Computed values

r²SCAN + SOC gives Mn$_{3}$Co (P4/mmm, No. 123) a μ₀M_spin of 1.11 T.
r2SCAN meta-GGA predicts that Hf$_{4}$Se (I$\bar{4}$2d, No. 122) has a Drude plasma energy ħΩ_p of 1.44 eV, a root mean square (RMS) electron velocity on the Fermi surface of 2.40 ×10⁵ m/s, an interconnect figure of merit ρλ of 67.1 ×10⁻¹⁶ Ω m², a min. plasma freq. of 1.21 eV, a maximum plasma frequency of 1.82 eV and a resistivity scaling figure of merit ρλ for the best axis of 47.7 ×10⁻¹⁶ Ω m².